DFT results

r2SCAN meta-GGA run on U2PH2S (space group P-3m1) finished: hydrogen 1s band centre (filled states only, Fermi level at zero) = -4.57 eV, occupation n_3p per S atom = 4.4, sulfur 3p band centre (filled states only, Fermi level at zero) = -4.44 eV
r2SCAN+rVV10 run on LaAgOS (space group P4/nmm) finished: D_calc = 6.62 g/cm³, ΔE vs. competing phases = -28 meV/atom, cohesive energy = 5.59 eV per atom; vs experiment: density 6.3 g/cm³ (directly measured, not from X-ray cell, measured density)
r2SCAN meta-GGA run on melt-quenched amorphous S₇₄Ge₂₆ (remark: a learned potential made the glass) finished: static dielectric constant ε0 = 5.620
r2SCAN shifted to the HSE06 gap run on LiTiF5 (space group Immm) finished: index of refraction along a at a wavelength of 589 nm = 1.47, nb(589 nm) = 1.59, refractive index along the c axis at 589 nm = 1.58
DFT (PBEsol) run on orthorhombic indium sulfide (InS) (space group Pnnm, #58), [010]–[100] shear strain: +2.25% finished: optical transition energy (median) = 3.751 eV, strain energy = 1.192 meV/atom, tangential stress = 0.737 GPa
r2SCAN+rVV10 run on hexagonal intermetallic SrCu (space group P6₃/mmc, #194) finished: L* = 84, a* coordinate in CIELAB color space = 1, CIELAB b* = 18, C*ab = 18
HSE06 + SOC run on BaSrAs6 (space group Cm), holes finished: thermopower S with 1e+18 carriers/cm³ at 300 K = 81 μV K⁻¹, thermopower S with 1e+19 carriers/cm³ at 300 K = 180 μV K⁻¹, thermopower S with 1e+20 carriers/cm³ at 300 K = 80 μV K⁻¹
r2SCAN meta-GGA run on CaLaIrGa (space group Amm2) finished: Fermi-level DOS projected onto Ca 3d orbitals (per eV per Ca atom) = 0.40, Fermi-level DOS projected onto La 5d orbitals (per eV per La atom) = 0.70, Fermi-level DOS projected onto La 4f orbitals (per eV per La atom) = 0.072, Fermi-level DOS projected onto Ir 5d orbitals (per eV per Ir atom) = 0.31, Fermi-level DOS projected onto Ga 4s orbitals (per eV per Ga atom) = 0.029, Fermi-level DOS projected onto Ga 4p orbitals (per eV per Ga atom) = 0.59